DFT results

With r2SCAN, we obtain for BaSrZn2 [P4/mmm, No. 123] a reflectance trough wavelength of 650 nm and a reflectivity at the dip of 61 %.